DFT results

At the PBEsol level, Sn$_{2}$BiTaO$_{6}$ in No. 38 shows a cell volume (Z = 2) of 323.1 Å³.